Calculated properties

r²SCAN predicts that Ruddlesden–Popper SrPr2Al2O7 has a formation energy per atom of -3.5 eV per atom.

r2SCAN and r2SCAN+rVV10 gives BiCuP2Se6 [R-3] an ε(0) of 15.

r2SCAN+U predicts that La2CoSnO6 [C2/m] has a modulus of the Co atomic spin moment with SO coupling of 2.60 Bohr magnetons.

HSE06 predicts that Li2Al2SiO6 [Cc] has a calculated bandgap of 6.4 eV.

r²SCAN gives Y3Mg3PtSi2 [P-62m] a 4d-projected local density of states at the Fermi level per eV per yttrium atom of 0.49, a 5d-projected local density of states at the Fermi level per eV per platinum atom of 0.095 and a 3p-projected local density of states at the Fermi level per eV per silicon atom of 0.18.

r²SCAN gives Sr2AlSi [P21/m] a 400–700 nm absorption cross section per volume of a sphere in water in the small-particle limit of 16 μm²/μm³ and a 700–1350 nm absorption cross section per volume of a sphere in water in the small-particle limit of 5.2 μm²/μm³.

r²SCAN gives Na5Hf2F13 [C2/m] a formation energy per atom of -3.6 eV per atom.

HSE06 predicts that the S_Br defect in LaSbS2Br2 [P21/c] (at (0.42, 0.12, 0.37) on a 4e lattice site) has a (1+/1-) transition level above the valence band of 1.19 eV and a (1+/1-) transition level below the conduction band of 1.80 eV.

r²SCAN predicts that LaRh4O8 [R-3m] has a magnetic moment of 0.1 μB per atom.

r2SCAN+U predicts that CrS2IO8 [C2/m] has a magnetic moment of 0.0 μB per atom.

r2SCAN+rVV10 predicts that Ca2IrNi [R3m] (at the lattice parameters of Sr2IrNi) has an average DOS within approximately ±0.2 eV of the Fermi level of 1.034 states/eV per atom and an average band velocity magnitude at EF of 2.321 10⁵ m/s.

r2SCAN + spin-orbit coupling predicts that p-type carriers in AgZnGaSe3 [Cm] (remark: The undoped crystal's own electrons and holes change the coefficient by 10 μV/K or more up to 10¹⁸ per cm³ at 600 K and up to 10¹⁹ at 900 K, and the second set's often at heavier doping and lower temperature too. Those values, of which some even have their sign reversed, hang on the gap, and on giving electrons and holes the same relaxation time. r2SCAN usually makes a gap too narrow. HSE06 gives these bands a gap of 1.14 eV) has a maximum power factor divided by relaxation time at 300 K of 13 ×10¹⁰ W/(m K² s), a maximum power factor divided by relaxation time at 600 K of 24 ×10¹⁰ W/(m K² s) and a maximum power factor divided by relaxation time at 900 K of 33 ×10¹⁰ W/(m K² s).

r2SCAN with HSE06 band edges predicts that the F_O defect in ordered Ga0.25Al1.75O3 [R-3] (18f lattice site located at 0.0, 0.16, 0.25) (remark: further charges may be stable) has a number of singly occupied orbitals in the +1 charge state of 0.00 and a number of singly occupied orbitals in the 0 charge state of 1.

r²SCAN gives Sc6Ge2P3Se [C2/m] a ρλ figure of merit along the worst transport axis of 56.0 ×10⁻¹⁶ Ω m².

PBEsol gives Ta2PdPtGe2 [Pmc21] a formation energy per atom of -0.5 eV per atom.

PBE0 gives Si on N's site next to interstitial O in beta-Si3N4 [P63/m] (remark: Si_N–O_i(+1) can rearrange into a lower defect; the host may rearrange around Si_N–O_i(+1); Si_N–O_i can rearrange into a lower defect) a complex binding energy (Si_N^{1+} + O_i^{0} → (Si_N–O_i)^{1+}, > 0 is attractive) of 2.88 eV.

PBE0 predicts that LaAuSb2 [P4/nmm] has a formation energy per atom of -0.9 eV per atom.

r2SCAN on a learned potential's paths gives O migration by the interstitial mechanism in KRaGdWO6 [F-43m] (charge: -2, path: the easiest) an Em of 1.26 eV.

r2SCAN+rVV10 gives BaCaMgSb2 [Cmc21] (evaluated at temperature T = 300 K) a wavenumber below which modes carry 50% of the heat in a polycrystal with 100 nm grains of 52 cm^-1 and a wavenumber below which modes carry 90% of the heat in a polycrystal with 100 nm grains of 102 cm^-1.

r²SCAN gives YRuAl [Pnma] a free-carrier plasma energy without interband screening of 3.82 eV, an unscreened plasma energy (minimum over polarisation directions) of 3.25 eV, an energy of the lowest plasmon mode of 15.35 eV, a −ε′/ε″ (633 nm) of 0.07, an αs (opaque sample) of 38 % and a luminous transmittance of a 10 nm thick film of 18 %.

HSEsol predicts that HgCd2S3 [Cc] has a calculated bandgap of 1.4 eV.

r²SCAN predicts that Eu2PdH4 [Pnma] has an rms atomic displacement of europium per Cartesian direction at 0 K of 0.039 Å, an rms atomic displacement of palladium per Cartesian direction at 0 K of 0.042 Å and an rms atomic displacement of hydrogen per Cartesian direction at 0 K of 0.167 Å.

r²SCAN predicts that SrCa2Cu [P4mm] (at the lattice parameters of SrCa2Au) has a phonon resistivity ρph perpendicular to c at T = 300 K of 24.22 μΩ cm, a c-axis ρe-ph at 300 K of 19.83 μΩ cm, an electron-phonon coupling constant λ of 0.260 and a mean free path of electrons at 300 K of 10.06 nm.

r2SCAN+U+rVV10 gives NaAg2MnBr6 [R3] a volume magnetization μ0M of 0.20 T and a spin polarization of the density of states at the Fermi level of 10 %.